Crystal & Space group & Theory & Narrowing of the bands at the Fermi level by G0W0 from r2SCAN [%] & Occupied bandwidth by G0W0 from r2SCAN [eV] & Quasiparticle weight Z at the Fermi level by G0W0 from r2SCAN \\
\hline
TlBi2Te3 & P-3m1, trigonal & G0W0@r2SCAN & -2 & 6.99 & 0.74 \\